Computed values

[r²SCAN] FeCoIrZn in F-43m: bare intraband plasma frequency ħω_p = 5.13 eV, lowest plasmon frequency = 15.42 eV, absorptance averaged over the solar spectrum in the opaque limit = 41 %, visible light transmission (VLT) through a 10 nm film = 12 %, avg. Im ε_inter for λ from 800 to 2500 nm = 17
[r²SCAN] intermetallic Ti4Ta2WMo2 in P-1, No. 2: bare intraband plasma frequency ħω_p = 4.15 eV, minimum unscreened plasma energy over polarizations = 3.67 eV, lowest plasmon frequency = 10.21 eV, Q_LSP (−ε′/ε″) at 633 nm = 0.24, absorptance averaged over the solar spectrum in the opaque limit = 37 %, visible light transmission (VLT) through a 10 nm film = 24 %
[r²SCAN] intermetallic Ca3Ir4Ga7 in C2/m, No. 12: bare intraband plasma frequency ħω_p = 3.85 eV, minimum unscreened plasma energy over polarizations = 2.84 eV, lowest plasmon frequency = 14.36 eV, Q_LSP (−ε′/ε″) at 633 nm = 0.40, absorptance averaged over the solar spectrum in the opaque limit = 38 %, visible light transmission (VLT) through a 10 nm film = 26 %
[r²SCAN] intermetallic Sc3MgCu8 in P3m1, No. 156: bare intraband plasma frequency ħω_p = 3.41 eV, minimum unscreened plasma energy over polarizations = 2.96 eV, lowest plasmon frequency = 12.35 eV, Q_LSP (−ε′/ε″) at 633 nm = 0.60, absorptance averaged over the solar spectrum in the opaque limit = 34 %, visible light transmission (VLT) through a 10 nm film = 30 %
[r²SCAN] intermetallic Hf3Cu4 in I4/mmm, No. 139: bare intraband plasma frequency ħω_p = 3.92 eV, minimum unscreened plasma energy over polarizations = 2.25 eV, lowest plasmon frequency = 15.70 eV, absorptance averaged over the solar spectrum in the opaque limit = 46 %, visible light transmission (VLT) through a 10 nm film = 20 %, energy width ΔE of the hyperbolic window = 0.00 eV
[r²SCAN] La3CuZn2 in P4/mmm: bare intraband plasma frequency ħω_p = 4.46 eV, minimum unscreened plasma energy over polarizations = 4.26 eV, lowest plasmon frequency = 11.67 eV, Q_LSP (−ε′/ε″) at 633 nm = 0.20, absorptance averaged over the solar spectrum in the opaque limit = 38 %, visible light transmission (VLT) through a 10 nm film = 23 %
[r²SCAN] intermetallic MgPd5Au2 in I4/mmm, No. 139: bare intraband plasma frequency ħω_p = 5.78 eV, minimum unscreened plasma energy over polarizations = 5.26 eV, Q_LSP (−ε′/ε″) at 633 nm = 0.67, absorptance averaged over the solar spectrum in the opaque limit = 33 %, visible light transmission (VLT) through a 10 nm film = 31 %, energy width ΔE of the hyperbolic window = 0.00 eV
[r²SCAN] intermetallic La2Cu4Zn3In in P-4m2, No. 115: bare intraband plasma frequency ħω_p = 4.07 eV, minimum unscreened plasma energy over polarizations = 3.41 eV, lowest plasmon frequency = 11.96 eV, Q_LSP (−ε′/ε″) at 633 nm = 0.72, absorptance averaged over the solar spectrum in the opaque limit = 32 %, visible light transmission (VLT) through a 10 nm film = 32 %
[r²SCAN] intermetallic GdAuIn in P-62m, No. 189: bare intraband plasma frequency ħω_p = 2.70 eV, minimum unscreened plasma energy over polarizations = 1.57 eV, lowest plasmon frequency = 12.94 eV, absorptance averaged over the solar spectrum in the opaque limit = 43 %, visible light transmission (VLT) through a 10 nm film = 25 %, energy width ΔE of the hyperbolic window = 0.20 eV
[r²SCAN] intermetallic LuRhSn in P-62m, No. 189: bare intraband plasma frequency ħω_p = 3.58 eV, minimum unscreened plasma energy over polarizations = 3.19 eV, lowest plasmon frequency = 15.76 eV, absorptance averaged over the solar spectrum in the opaque limit = 50 %, visible light transmission (VLT) through a 10 nm film = 26 %, energy width ΔE of the hyperbolic window = 0.00 eV
[r²SCAN] ScOsB2 (scandium osmium boride) in Pnma, No. 62: bare intraband plasma frequency ħω_p = 2.09 eV, minimum unscreened plasma energy over polarizations = 1.94 eV, lowest plasmon frequency = 22.63 eV, absorptance averaged over the solar spectrum in the opaque limit = 50 %, visible light transmission (VLT) through a 10 nm film = 24 %, energy width ΔE of the hyperbolic window = 0.00 eV
[r²SCAN] Ti5CuSb3 (titanium copper antimonide) in P6_3/mcm, No. 193: bare intraband plasma frequency ħω_p = 2.57 eV, minimum unscreened plasma energy over polarizations = 2.13 eV, lowest plasmon frequency = 17.79 eV, Q_LSP (−ε′/ε″) at 633 nm = 0.07, absorptance averaged over the solar spectrum in the opaque limit = 47 %, visible light transmission (VLT) through a 10 nm film = 30 %
[r²SCAN] Zr3Rh2Si3 (zirconium rhodium silicide) in Cmcm, No. 63: bare intraband plasma frequency ħω_p = 3.03 eV, minimum unscreened plasma energy over polarizations = 2.97 eV, lowest plasmon frequency = 18.77 eV, absorptance averaged over the solar spectrum in the opaque limit = 49 %, visible light transmission (VLT) through a 10 nm film = 26 %, energy width ΔE of the hyperbolic window = 0.00 eV
[r²SCAN] La2RhPt3Sb4 (lanthanum rhodium platinum antimonide) in P-4m2, No. 115: bare intraband plasma frequency ħω_p = 3.54 eV, minimum unscreened plasma energy over polarizations = 2.73 eV, lowest plasmon frequency = 14.47 eV, absorptance averaged over the solar spectrum in the opaque limit = 46 %, visible light transmission (VLT) through a 10 nm film = 27 %, energy width ΔE of the hyperbolic window = 0.00 eV
[r²SCAN] La2NiC4 (lanthanum nickel carbide) in Ibam, No. 72: bare intraband plasma frequency ħω_p = 2.58 eV, minimum unscreened plasma energy over polarizations = 2.04 eV, lowest plasmon frequency = 13.50 eV, absorptance averaged over the solar spectrum in the opaque limit = 56 %, visible light transmission (VLT) through a 10 nm film = 37 %, energy width ΔE of the hyperbolic window = 0.00 eV
[r²SCAN] Sc2GeP in Cmcm: bare intraband plasma frequency ħω_p = 3.01 eV, minimum unscreened plasma energy over polarizations = 2.38 eV, lowest plasmon frequency = 17.02 eV, absorptance averaged over the solar spectrum in the opaque limit = 56 %, visible light transmission (VLT) through a 10 nm film = 29 %, energy width ΔE of the hyperbolic window = 0.00 eV
[r2SCAN+rVV10] Rb2Po5 in C2/m, No. 12: bare intraband plasma frequency ħω_p = 1.74 eV, minimum unscreened plasma energy over polarizations = 0.59 eV, lowest plasmon frequency = 4.73 eV, width of the transparent region above the plasmon frequency = 0.00 eV, absorptance averaged over the solar spectrum in the opaque limit = 54 %, visible light transmission (VLT) through a 10 nm film = 31 %
[r²SCAN] TbB2C2 in P4/mbm, No. 127: bare intraband plasma frequency ħω_p = 5.28 eV, lowest plasmon frequency = 1.67 eV, width of the transparent region above the plasmon frequency = 0.00 eV, Q_LSP (−ε′/ε″) at 633 nm = 0.03, absorptance averaged over the solar spectrum in the opaque limit = 48 %, visible light transmission (VLT) through a 10 nm film = 66 %
[r²SCAN] CaBe2Ge2-type NdIr2Si2: bare intraband plasma frequency ħω_p = 4.15 eV, minimum unscreened plasma energy over polarizations = 2.34 eV, lowest plasmon frequency = 18.24 eV, Q_LSP (−ε′/ε″) at 633 nm = 0.08, absorptance averaged over the solar spectrum in the opaque limit = 45 %, visible light transmission (VLT) through a 10 nm film = 28 %
[r²SCAN] V-phase Nb4Ni4Si7: bare intraband plasma frequency ħω_p = 2.26 eV, lowest plasmon frequency = 20.97 eV, absorptance averaged over the solar spectrum in the opaque limit = 45 %, visible light transmission (VLT) through a 10 nm film = 25 %, energy width ΔE of the hyperbolic window = 0.00 eV, avg. Im ε_inter for λ from 800 to 2500 nm = 44
[r²SCAN] Pt2AuAl4 in C2/m: bare intraband plasma frequency ħω_p = 6.46 eV, minimum unscreened plasma energy over polarizations = 3.92 eV, lowest plasmon frequency = 17.51 eV, Q_LSP (−ε′/ε″) at 633 nm = 0.76, absorptance averaged over the solar spectrum in the opaque limit = 33 %, visible light transmission (VLT) through a 10 nm film = 39 %
[r²SCAN] YZrSi (yttrium zirconium silicide) in P4/nmm, No. 129: bare intraband plasma frequency ħω_p = 2.92 eV, minimum unscreened plasma energy over polarizations = 1.80 eV, lowest plasmon frequency = 15.17 eV, absorptance averaged over the solar spectrum in the opaque limit = 50 %, visible light transmission (VLT) through a 10 nm film = 24 %, energy width ΔE of the hyperbolic window = 0.00 eV
[r²SCAN] Ni5Si2P3 in Pbca, No. 61: bare intraband plasma frequency ħω_p = 2.54 eV, minimum unscreened plasma energy over polarizations = 1.71 eV, lowest plasmon frequency = 20.81 eV, absorptance averaged over the solar spectrum in the opaque limit = 44 %, visible light transmission (VLT) through a 10 nm film = 24 %, energy width ΔE of the hyperbolic window = 0.00 eV
[r²SCAN] intermetallic Y6Ir5Cu in Immm, No. 71: bare intraband plasma frequency ħω_p = 4.24 eV, minimum unscreened plasma energy over polarizations = 3.71 eV, lowest plasmon frequency = 11.01 eV, Q_LSP (−ε′/ε″) at 633 nm = 0.63, absorptance averaged over the solar spectrum in the opaque limit = 38 %, visible light transmission (VLT) through a 10 nm film = 44 %